Compound & Symmetry & Functional & Result \\
\hline
SrInP & Pnma & DFT-LDA & cell volume V (Z = 4) 315.2 Å³; volume per atom 26.27 Å³ \\
Cd$_2$V$_4$O$_9$F$_2$ & Cm & PBE+U & unit cell volume (Z = 2) 423.0 Å³ \\
Ga$_4$GeSb$_2$Se & I$\bar{4}$2m & r2SCAN+rVV10 & unit cell volume (16 atoms) 415.7 Å³; volume per atom 25.98 Å³ \\
SmBr2F & R3m & rev-vdW-DF2 & unit cell volume (hexagonal axes) 299.9 Å³; number of formula units Z 3 \\